| Formula | Space group | Case | Theory | Share of the lattice thermal conductivity that is tunnelling between modes at 300 K by the Boltzmann equation in r2SCAN, with one element's mass changed [%] | Share of the heat-carrying phonons' scattering that is by four-phonon collisions at 300 K by the Boltzmann equation in r2SCAN, with one element's mass changed [%] | Free path beyond which half of the heat is carried at 300 K by the Boltzmann equation in r2SCAN, with one element's mass changed [nm] | Lattice thermal conductivity along a at 300 K by the Boltzmann equation in r2SCAN, with one element's mass changed [W/(m K)] | Lattice thermal conductivity along b at 300 K by the Boltzmann equation in r2SCAN, with one element's mass changed [W/(m K)] | Lattice thermal conductivity along c at 300 K by the Boltzmann equation in r2SCAN, with one element's mass changed [W/(m K)] |
|---|---|---|---|---|---|---|---|---|---|
| Zn2InPS2 | Imm2 | temperature: 300, mass of: Zn, mass: 112.4 | Boltzmann equation in r2SCAN+rVV10, with Zn's mass set to 112.4 | 0.00 | 16.0 | 257.2 | 17.10 | 19.39 | 17.19 |
| PbNb2O6 | C2/c, No. 15 | temperature: 300, mass of: Pb, mass: 118.7 | Boltzmann equation in r2SCAN, with Pb's mass set to 118.7 | 15.23 | 7.4 | 22.5 | 2.94 | 3.31 | 3.58 |
| PbSb2O6-type CaSb2O6 | P-31m, No. 162 | temperature: 300, mass of: Sb, mass: 209.0 | Boltzmann equation in r2SCAN, with Sb's mass set to 209 | 1.37 | 3.3 | 48.1 | 14.41 | 14.41 | 5.77 |
| ZnGaAsS | R3m, No. 160 | temperature: 300, mass of: S, mass: 75.0 | Boltzmann equation in r2SCAN+rVV10, with S's mass set to 75 | 0.00 | 10.0 | 110.8 | 18.54 | 18.54 | 18.02 |
| BeZnSi2As4 | I-4 | temperature: 300, mass of: Zn, mass: 112.4 | Boltzmann equation in r2SCAN, with Zn's mass set to 112.4 | 0.21 | 7.1 | 460.7 | 27.67 | 27.67 | 23.16 |
| ordered CdSe0.5S0.5 | Pna21, No. 33 | temperature: 300, mass of: Cd, mass: 24.3 | Boltzmann equation in r2SCAN, with Cd's mass set to 24.3 | 2.45 | 16.7 | 102.2 | 5.85 | 5.76 | 6.85 |